DFT results

Compound	Space group	Theory	Bulk modulus B0 [GPa]
BiMn3B4O12	C2	r2SCAN+U	148